DFT results

| formula | symmetry | case | functional | remark | result |
|---|---|---|---|---|---|
| delafossite AgScO2 | R-3m | Ag-on-Sc antisite | DD-RSH-CAM | - | ε(+/0) − E_v 0.35 eV; E_c − ε(+/0) 3.90 eV; ε(0/-) − E_v 1.52 eV; E_c − ε(0/-) 2.72 eV; ε(-/2-) − E_v 2.45 eV; E_c − ε(-/2-) 1.80 eV |
| cadmium pyroborate | P-1 | B vacancy, on the 2i (0.32, 0.87, 0.18) site | HSE | further charges may be stable | ε(2+/+) − E_v 0.81 eV; E_c − ε(2+/+) 3.54 eV; ε(+/0) − E_v 1.08 eV; E_c − ε(+/0) 3.27 eV; ε(0/-) − E_v 2.48 eV; E_c − ε(0/-) 1.88 eV |
| Sr4BiI5 | C2/m | Bi-on-I antisite, 2c position, (x, y, z) = (0, 0, 0.5) | r2SCAN+rVV10 with HSE06 band edges | - | ε(+/0) − E_v 0.06 eV; E_c − ε(+/0) 1.92 eV; ε(0/-) − E_v 0.61 eV; E_c − ε(0/-) 1.38 eV; ε(-/2-) − E_v 1.62 eV; E_c − ε(-/2-) 0.36 eV |
| BaSrAg2Te2F2 | P4mm | Ba-site K | r2SCAN with HSE06 band edges | - | ε(0/-) − E_v 0.07 eV; E_c − ε(0/-) 2.22 eV |
| rutile titania | P4_2/mnm | Ti-site Pt | DD-RSH-CAM | - | ε(-/2-) − E_v 3.54 eV; E_c − ε(-/2-) 0.53 eV |
| Ca2TiO4 | Pnma | Ca on Ti's site | HSE | - | ε(+/-) − E_v 1.68 eV; E_c − ε(+/-) 4.15 eV; ε(-/2-) − E_v 2.34 eV; E_c − ε(-/2-) 3.49 eV |
| xenotime-type holmium orthoarsenate | - | As vacancy | r2SCAN with HSE06 band edges | 4f levels left out | ε(0/-) − E_v 3.42 eV; E_c − ε(0/-) 2.66 eV; ε(-/2-) − E_v 3.93 eV; E_c − ε(-/2-) 2.14 eV; ε(4-/5-) − E_v 4.68 eV; E_c − ε(4-/5-) 1.39 eV |
| Rb3Pr3P4S16 | P-1 | native Pr interstitial | r2SCAN+rVV10 with HSE06 band edges | further charges may be stable; 4f levels left out | ε(3+/+) − E_v 1.50 eV; E_c − ε(3+/+) 1.77 eV; ε(0/-) − E_v 2.27 eV; E_c − ε(0/-) 1.00 eV |
| lithium scandium oxide | I4_1/amd | native Sc interstitial | HSE | - | ε(3+/2+) − E_v 4.82 eV; E_c − ε(3+/2+) 0.94 eV; ε(2+/+) − E_v 5.30 eV; E_c − ε(2+/+) 0.46 eV |
| HgCd2O3 | R-3m | Cd-site Li | r2SCAN with HSE06 band edges | - | ε(0/-) − E_v 0.15 eV; E_c − ε(0/-) 1.17 eV |
| MgZn3O4 | Pmn2_1 | Mg-site Li | r2SCAN with HSE06 band edges | further charges may be stable | ε(0/-) − E_v 0.83 eV; E_c − ε(0/-) 2.37 eV |
| CdZn4S5 | P3m1 | native Zn interstitial | r2SCAN with HSE06 band edges | further charges may be stable | ε(2+/+) − E_v 1.57 eV; E_c − ε(2+/+) 1.00 eV; ε(+/0) − E_v 1.77 eV; E_c − ε(+/0) 0.80 eV |
| alpha-gallium(III) nitride | - | pair made of Ga-site Sn and a native N interstitial | HSE | - | ε(2+/+) − E_v 1.32 eV; E_c − ε(2+/+) 1.88 eV; ε(+/0) − E_v 1.84 eV; E_c − ε(+/0) 1.36 eV |
| petedunnite (CaZnSi2O6) | C2/c | F on O's site, site 8f at 0.14 0.25 0.68 | r2SCAN with HSE06 band edges | - | ε(+/-) − E_v 5.12 eV; E_c − ε(+/-) 1.05 eV |
| α-calcium difluoride | - | pair made of the Ca vacancy and the F vacancy | HSE | - | ε(0/-) − E_v 1.48 eV; E_c − ε(0/-) 7.97 eV; ε(-/2-) − E_v 8.96 eV; E_c − ε(-/2-) 0.49 eV |
| bixbyite In2O3 | Ia-3 | Zn on In's site next to a vacancy of In | PBE0 | Zn_In–v_In(-4) may not be converged | ε(-/4-) − E_v 2.95 eV |
| rock-salt magnesia | - | pair made of O-site N and the Mg vacancy | PBE0 | N_O–v_Mg(+5) may not be converged; N_O–v_Mg(+3) can rearrange into a lower defect; N_O–v_Mg can rearrange into a lower defect | ε(5+/3+) − E_v 0.76 eV |
| antifluorite disodium selenide | Fm-3m | native Se interstitial | r2SCAN+rVV10 with HSE06 band edges | further charges may be stable | ε(2+/0) − E_v 0.40 eV; E_c − ε(2+/0) 2.64 eV; ε(0/-) − E_v 2.34 eV; E_c − ε(0/-) 0.71 eV; ε(-/2-) − E_v 2.52 eV; E_c − ε(-/2-) 0.52 eV |
| double perovskite barium magnesium tungstate | Fm-3m | O vacancy | r2SCAN with HSE06 band edges | further charges may be stable | ε(2+/+) − E_v 3.18 eV; E_c − ε(2+/+) 1.14 eV; ε(+/0) − E_v 4.00 eV |
| orthorhombic strontium tin oxide | Pnma | H interstitial | DD-RSH-CAM | - | ε(+/0) − E_v 4.83 eV; E_c − ε(+/0) 0.02 eV |
| TiSn2O4 | P42/mbc | interstitial Sn | r2SCAN with HSE06 band edges | further charges may be stable | ε(4+/2+) − E_v 0.79 eV; E_c − ε(4+/2+) 1.16 eV; ε(2+/0) − E_v 1.48 eV; E_c − ε(2+/0) 0.47 eV |
| K2LiInAs2 | Cmce | In vacancy | r2SCAN+rVV10 with HSE06 band edges | - | ε(2+/+) − E_v 0.19 eV; E_c − ε(2+/+) 1.22 eV; ε(2-/3-) − E_v 0.80 eV; E_c − ε(2-/3-) 0.61 eV |
| RbCdCl3 | Pnma | Y on Cd's site | r2SCAN+rVV10 with HSE06 band edges | - | ε(+/0) − E_v 4.00 eV; E_c − ε(+/0) 1.12 eV |
| non-crystalline Ge33.33O66.67 | - | native O interstitial, average over sites | HSE | this method failed its lab check; a learned potential made the glass | ε(0/2-) − E_v 3.35 eV; E_c − ε(0/2-) 1.87 eV |
| calcium ferrite-type strontium indium oxide | - | Sr-site La | r2SCAN with HSE06 band edges | further charges may be stable | ε(+/0) − E_v 3.44 eV; E_c − ε(+/0) 0.02 eV |
| Rb4Mg3H10 | Cmce | Li interstitial | HSE | further charges may be stable | ε(+/0) − E_v 3.78 eV; E_c − ε(+/0) 0.68 eV |
| Cu2ZnSnSeS3 | P1 | Sn-site Mn | r2SCAN with HSE06 band edges | further charges may be stable | ε(-/2-) − E_v 1.15 eV; E_c − ε(-/2-) 0.01 eV |
| Ag2Ta4O11 | R-3c | H interstitial | r2SCAN with HSE06 band edges | - | ε(+/-) − E_v 3.26 eV; E_c − ε(+/-) 0.87 eV |
| Y4Al2O9 | P21/c | Y vacancy, site 4e at 0.41 0.63 0.06 | r2SCAN with HSE06 band edges | - | ε(0/2-) − E_v 1.60 eV; E_c − ε(0/2-) 4.53 eV; ε(2-/3-) − E_v 1.89 eV; E_c − ε(2-/3-) 4.23 eV |
| Ge(TeO3)2 | P2_1/c | Te-site Cr | DD-RSH-CAM | - | ε(-/2-) − E_v 5.12 eV; E_c − ε(-/2-) 1.70 eV |
| CdZn4Se5 | I-4m2 | native Zn interstitial | HSE | further charges may be stable | ε(2+/0) − E_v 1.91 eV; E_c − ε(2+/0) 0.20 eV |
| Ni2Sc2O7 | Fd-3m | Sc on Ni's site | HSE | further charges may be stable | ε(0/-) − E_v 0.52 eV; E_c − ε(0/-) 1.49 eV |